Computed values

Calculations on CuGe (space group P63/mmc) with r²SCAN yield a superconducting pairing gap of 0.28 meV, a relative spread of the superconducting gap of 81 %, a London penetration depth λ$_{L}$ of 29 nm, a coherence length in the superconducting state of 550 nm, a phonon-enhanced Sommerfeld coefficient of 2.4 mJ/(K² mol of formula units) and a total DOS at the Fermi level (both spins) of 0.32 per eV per atom.
Calculations on RuNb$_{4}$Ta$_{4}$ (space group I4/mmm) with r²SCAN yield a superconducting pairing gap of 0.87 meV, a relative spread of the superconducting gap of 40 %, a London penetration depth λ$_{L}$ of 47 nm, a coherence length in the superconducting state of 62 nm, a phonon-enhanced Sommerfeld coefficient of 38 mJ/(K² mol of formula units) and a total DOS at the Fermi level (both spins) of 1.00 per eV per atom.
With r²SCAN, we obtain for pyrite-type palladium diselenide a superconducting pairing gap of 0.91 meV, a relative spread of the superconducting gap of 22 %, a London penetration depth λ$_{L}$ of 76 nm, a coherence length in the superconducting state of 49 nm, a phonon-enhanced Sommerfeld coefficient of 8.1 mJ/(K² mol of formula units) and a total DOS at the Fermi level (both spins) of 0.62 per eV per atom.
Calculations on Zn$_{2}$ZrGe$_{2}$ (space group Cmcm) with r²SCAN yield a superconducting pairing gap of 0.062 meV, a London penetration depth λ$_{L}$ of 63 nm, a coherence length in the superconducting state of 1300 nm, a phonon-enhanced Sommerfeld coefficient of 5.0 mJ/(K² mol of formula units), a total DOS at the Fermi level (both spins) of 0.30 per eV per atom and an unscreened plasma frequency of 3.7 eV.
With r²SCAN, we obtain for Rh$_{2}$LaSi$_{2}$ (space group I4/mmm) a superconducting pairing gap of 0.088 meV, a London penetration depth λ$_{L}$ of 58 nm, a coherence length in the superconducting state of 780 nm, a phonon-enhanced Sommerfeld coefficient of 8.7 mJ/(K² mol of formula units), a total DOS at the Fermi level (both spins) of 0.51 per eV per atom and an unscreened plasma frequency of 4.1 eV.
Calculations on spinel copper cobalt sulfide with r²SCAN yield a superconducting pairing gap of 0.32 meV, a relative spread of the superconducting gap of 15 %, a London penetration depth λ$_{L}$ of 95 nm, a coherence length in the superconducting state of 100 nm, a phonon-enhanced Sommerfeld coefficient of 16 mJ/(K² mol of formula units) and a total DOS at the Fermi level (both spins) of 0.63 per eV per atom.